Calculated properties

[r2SCAN] Ba4Ag3Si20 in Pm-3n: ρ = 4.11 g/cm3, decomposition energy (negative if stable) = 12 meV atom⁻¹, crystal binding energy relative to isolated atoms = 4.30 eV per atom, density of states at the Fermi level = 0.37 per eV per atom
[PBEsol] MoB3 in P-6m2: ρ = 6.20 g/cm3, density of states at the Fermi level = 0.29 per eV per atom
[r2SCAN+D4] Zn2(TeO3)Cl2 in Pccn: ρ = 4.10 g/cm3, decomposition energy (negative if stable) = -20 meV atom⁻¹
[r2SCAN] Cs2SnI6 in Fm-3m: ρ = 4.59 g/cm3, decomposition energy (negative if stable) = -43 meV atom⁻¹, crystal binding energy relative to isolated atoms = 2.43 eV per atom
[PBE] Rb2PtI6 in P4/mnc: ρ = 4.88 g/cm3, decomposition energy (negative if stable) = -35 meV atom⁻¹, crystal binding energy relative to isolated atoms = 2.45 eV per atom
[r2SCAN] AgCdAs in Pnma: ρ = 7.88 g/cm3, decomposition energy (negative if stable) = 88 meV atom⁻¹, crystal binding energy relative to isolated atoms = 2.29 eV per atom, density of states at the Fermi level = 0.04 per eV per atom
[PBE] AgGdS2 in R-3m: ρ = 6.24 g/cm3, decomposition energy (negative if stable) = 52 meV atom⁻¹, crystal binding energy relative to isolated atoms = 4.38 eV per atom
[r2SCAN+rVV10] Li2MnO2 in C2: ρ = 3.39 g/cm3, decomposition energy (negative if stable) = 28 meV atom⁻¹, crystal binding energy relative to isolated atoms = 4.45 eV per atom